First-principles data

crystal  space group  functional  result  expt.
AgCuGa2Te2Se2  C2  hybrid DFT (HSE06)  computed least direct gap 1.19 eV  -
trigonal Nb2PaK3O9  No. 164  hybrid DFT (HSE06)  computed least direct gap 3.84 eV; computed band gap with spin-orbit coupling 3.61 eV; computed least direct gap with spin-orbit coupling 3.69 eV  -
monoclinic Mn2O5P  No. 15  r²SCAN+U  computed least direct gap 1.06 eV  -
rhombohedral NiMg3O4  No. 166  r²SCAN+U+rVV10  computed least direct gap 4.44 eV  -
PdGe2O6  Pbcn  hybrid DFT (HSE06)  computed least direct gap 2.82 eV; computed band gap with spin-orbit coupling 2.74 eV; density 6.76 g/cm³; energy above competing phases 96 meV/atom  -
SrAgO2  C2/m  hybrid DFT (HSE06)  computed least direct gap 1.64 eV; computed band gap with spin-orbit coupling 1.54 eV  -
cubic TiAg3TlTe4  No. 215  hybrid DFT (HSE06)  computed least direct gap 2.17 eV; computed band gap with spin-orbit coupling 1.57 eV; computed least direct gap with spin-orbit coupling 1.95 eV  -
Pb2Nb2O3(SeO3)4  C2/c  revPBE  computed least direct gap 2.99 eV  -
triclinic PbLiP3O9  No. 2  hybrid DFT (HSE06)  computed least direct gap 6.35 eV; computed band gap with spin-orbit coupling 5.63 eV; computed least direct gap with spin-orbit coupling 5.77 eV  -
inverse spinel magnesium orthostannate  No. 74  hybrid DFT (HSE06)  computed least direct gap 4.48 eV; computed band gap with spin-orbit coupling 4.48 eV; computed least direct gap with spin-orbit coupling 4.48 eV  -
triclinic Sn5Tl4S12  No. 2  hybrid DFT (HSE06)  computed least direct gap 2.15 eV; computed band gap with spin-orbit coupling 2.06 eV; computed least direct gap with spin-orbit coupling 2.13 eV  band gap 1.51 eV
monoclinic RuInZn2O6  No. 15  hybrid DFT (HSE06)  computed least direct gap 2.42 eV  -
rhombohedral VCr3MgS8  No. 160  hybrid DFT (HSE06)  computed least direct gap 1.13 eV  -
rhombohedral indium fluoride (InF3)  No. 167  BEEF-vdW  computed least direct gap 4.10 eV  band gap 8.2 eV
tetragonal TcTl2Br2Cl4  No. 139  hybrid DFT (HSE06)  computed least direct gap 2.91 eV  -
trigonal RuMgBiO6  No. 163  hybrid DFT (HSE06)  computed least direct gap 1.82 eV  -
BONH2  P212121  hybrid DFT (HSE06)  computed least direct gap 7.95 eV  -
monoclinic magnesium tetrafluoroborate (Mg(BF4)2)  No. 12  r²SCAN+rVV10  computed least direct gap 9.25 eV  -
Gd3Ga5O12  Ia-3d  hybrid DFT (HSE06)  computed least direct gap 5.17 eV  band gap 5.7 eV (garnet, 298 K)
monoclinic CrGeSe3  No. 11  hybrid DFT (HSE06)  computed least direct gap 1.08 eV  -
tetragonal PtRb2H2  No. 139  hybrid DFT (HSE06)  computed least direct gap 2.92 eV; computed band gap with spin-orbit coupling 2.57 eV; computed least direct gap with spin-orbit coupling 2.57 eV  -
rhombohedral MoCdF6  No. 148  hybrid DFT (HSE06)  computed least direct gap 2.30 eV  -
Li2TlBi3S6  C2/m  hybrid DFT (HSE06)  computed least direct gap 0.85 eV; computed band gap with spin-orbit coupling 0.35 eV; computed least direct gap with spin-orbit coupling 0.35 eV  -
antifluorite Na2Se  Fm-3m  hybrid DFT (HSE06)  computed least direct gap 3.05 eV; computed band gap with spin-orbit coupling 2.92 eV; computed least direct gap with spin-orbit coupling 2.92 eV  -
rhombohedral strontium hexafluorosilicate (SrSiF6)  No. 148  hybrid DFT (HSE06)  computed least direct gap 10.10 eV; computed band gap with spin-orbit coupling 9.91 eV  -
tetragonal Ti2CuLa4O11  No. 123  hybrid DFT (HSE06)  computed least direct gap 3.06 eV; density 6.07 g/cm³; energy above competing phases 98 meV/atom  -
Ba5Ru9O28  P1  hybrid DFT (HSE06)  computed least direct gap 1.90 eV  -
orthorhombic Ba2Ge2Te5  No. 33  hybrid DFT (HSE06)  computed least direct gap 1.50 eV; density 5.56 g/cm³; energy above competing phases -28 meV/atom  density 5.746 g/cm³ (orthorhombic, X-ray density)
tetragonal calcium tetrafluoroborate (Ca(BF4)2)  No. 119  PBE0  computed least direct gap 11.65 eV; density 2.57 g/cm³  -
rhombohedral Ni2Fe3SbP6O24  No. 146  hybrid DFT (HSE06)  computed least direct gap 4.13 eV; computed band gap with spin-orbit coupling 4.12 eV  -
tetragonal Ag2BaSe2  No. 139  hybrid DFT (HSE06)  computed least direct gap 1.71 eV  -
tetragonal B2AsP  No. 122  hybrid DFT (HSE06)  computed least direct gap 2.05 eV  -